DFT-r2SCAN run on La₅YGa₆ [Cmmm] finished: width of hyperbolic range = 0.00 eV, mean interband ε2 from 800 to 2500 nm = 37
DFT-HSE06 run on MgTa2O6 [P42/mnm], -0.8% uniaxial strain along [110] finished: mean transverse strain = 0.109 %
DFT-r2SCAN run on AlB2-type tantalum diboride [P6/mmm], (101̄1)-oriented surface finished: adsorption energy of OH by r2SCAN = -0.62 eV, adsorption energy of OOH by r2SCAN = 2.60 eV, adsorption energy of OH less that of OOH by r2SCAN = -3.216 eV
r2SCAN shifted to the HSE06 gap run on KMg(SO₄)₂ [P1̄] finished: refractive index at long wavelengths = 2.50, electronic permittivity = 6.25, birefringence at long wavelengths = 1.923, birefringence at 589 nm = 1.573, onset of direct absorption at 1 per μm = 0.87 eV